GGA-PBE run on Pb3HfSn2O9 [#123] finished: cell volume (Z = 1) = 212.1 Å³, volume per atom = 14.14 Å³